At the r2SCAN level, orthorhombic BaRhGa4 [Pmma, #51] shows a D(EF) of 0.35 per eV per atom. At the r2SCAN level, tetragonal LiTaO3 (lithium tantalate) [P4/mbm, #127] shows a cohesive energy per atom with spin-orbit coupling (SOC) of 6.36 eV per atom. According to PBEsol, trigonal ZrMoGaC [P3m1, #156] has a mean density of states in a window of roughly ±0.4 eV centred on EF of 0.451 states/eV per atom. In the lab, bulk La2Se3 (I-43d) shows a band gap of 2.3 eV. According to PBEsol, the (110) face of monoclinic La2Se3 (lanthanum sesquiselenide) [P21/m, #11] (11.3 Å thick layer) has a computed minimum direct band gap of 1.255 eV. According to r2SCAN+rVV10, Fm-3m LiCl(100) on I41/a CaWO4(001) has a work of interfacial separation of 0.772 J/m², a shortest interatomic distance across the interface of 1.96 angstrom and an interfacial dipole energy of -0.105 eV. At the r2SCAN+rVV10 with HSE06 band edges level, F incorporated on the Se sublattice in orthorhombic YMgAlSe4 [Imma, #74] (lattice site 8h, frac. coords 0 0.01 0.75, in the growth limit where the defect forms most readily) shows an energy of defect formation with the Fermi level at the gap centre of 0.17 eV. According to r2SCAN, orthorhombic CsInO2 [Pbca, #61] has a magnetization M of 0.00 Bohr magnetons per atom. According to LDA, cubic NaAg3ZrTe4 [P-43m, #215] has a harmonic mean of the directional hole effective masses of 0.479 m_e. According to r2SCAN, tetragonal Sc5GaGe2 [I4/mcm, #140] has an Im ε_inter at ħω = 3 eV of 10 and an Im ε_inter at ħω = 5 eV of 9.3. At the r2SCAN level, orthorhombic YNiRh [Imma, #74] shows an unscreened Drude plasma frequency ħω_p of 3.85 eV, a minimum unscreened plasma energy over polarizations of 3.55 eV, a lowest plasmon frequency of 10.04 eV, a negative of the ratio of the real to the imaginary part of the permittivity at 633 nm of 0.05, a solar-weighted absorptance of an optically thick sample of 37 % and a T_lum (film thickness 10 nm) of 19 %. According to r2SCAN+rVV10, monoclinic Sr3Ge2As4 [P21/c, #14] has a stiffness coefficient c44 of 45.1 GPa, a stiffness coefficient c55 of 43.6 GPa, a stiffness coefficient c66 of 33.3 GPa, a stiffness coefficient c15 of -12.1 GPa, a stiffness coefficient c25 of 12.6 GPa and a stiffness coefficient c35 of -0.7 GPa. At the r2SCAN level, CaNiO2 [Pmmn] (at 2 GPa) shows a largest on-site spin moment of 1.656 μB.